Au12In3Ga [P4/mmm] / r²SCAN / average imaginary part of the interband relative permittivity (800–2500 nm) 18
Na3YC3O9 [Ama2] / r²SCAN / energy spacing of the two uppermost valence bands 0.15 eV
Ga2Rh2Sr [Fddd] / r2SCAN with spin–orbit coupling (remark: The undoped crystal's own electrons and holes change the coefficient by 10 μV/K or more up to 10¹⁹ per cm³ at 300 K, up to 10²⁰ at 600 K and up to 10²¹ at 900 K, and the second set's often at heavier doping and lower temperature too. Those values, of which some even have their sign reversed, hang on the gap, and on giving electrons and holes the same relaxation time. HSE06 gives these bands a gap of 0.05 eV) / thermopower of the undoped material at 300 K assuming DOS-proportional scattering 62 uV/K / thermopower of the undoped material at 600 K assuming DOS-proportional scattering 30 uV/K / thermopower of the undoped material at 900 K assuming DOS-proportional scattering 14 uV/K
tetragonal Bi2O2Se(101)/orthorhombic ZnCl2(010) junction / r2SCAN+rVV10 with HSE06 band edges / VBO (film relative to the substrate) 1.78 eV